Task: estimate the GGA-PBEsol result for Ba2MgSb2 (space group P-3m1, no. 164).
Answer: conventional cell volume (5 atoms) 189.1 Å³

Task: estimate the PET-MAD-S 1.6 (machine-learned potential) result for Zr2BTe (space group P6_3/mmc, no. 194).
Answer: conventional cell volume (8 atoms) 154.4 Å³

Q: What does TM give for SrCdSSe (space group R3m, no. 160)?
A: The conventional cell volume (hexagonal axes, Z = 3) is 297.0 Å³.

Task: estimate the r²SCAN result for Pd2AuSn2 (space group P3m1).
Answer: conventional cell volume (5 atoms) 97.65 Å³ and volume per atom 19.53 Å³

Q: What does GGA-PBEsol give for TaNbO5 (space group P1)?
A: The conventional cell volume (21 atoms) is 267.3 Å³.

Q: What does r²SCAN give for Cs2TeSeO8 (space group I-4m2, no. 119)?
A: The conventional cell volume (24 atoms) is 507.1 Å³ and the volume per atom is 21.13 Å³.

Q: What does r2SCAN+U give for MgNiAl4O8 (space group R3m, no. 160)?
A: The conventional cell volume (hexagonal axes) is 394.4 Å³ and the number of formula units Z is 3.

Q: What does EAM (force field) give for α-Ti (space group P63/mmc)?
A: The conventional cell volume (2 atoms) is 35.74 Å³ and the volume per atom is 17.87 Å³.

Q: What does GGA-PBEsol give for YLuO4 (space group C2/m, no. 12)?
A: The conventional cell volume (24 atoms) is 295.2 Å³ and the volume per atom is 12.30 Å³.

Task: estimate the HSE result for ZnCd3Hg2Se4Te2 (space group Cm, no. 8).
Answer: conventional cell volume 721.9 Å³ and number of formula units Z 2

Task: estimate the GGA-PBE result for SrFe2P2 (space group I4/mmm, no. 139).
Answer: conventional cell volume 167.1 Å³ and number of atoms in the cell 10

Task: estimate the r²SCAN result for alpha-TeO2.
Answer: conventional cell volume 180.8 Å³, number of formula units Z 4 and volume per atom 15.07 Å³